First-principles data

r²SCAN run on Ba3Cu2Ge4 (C2/m, #12) finished: C_abs/V of a small sphere in water (400–700 nm) = 16 μm²/μm³, C_abs/V of a small sphere in water (700–1350 nm) = 6.8 μm²/μm³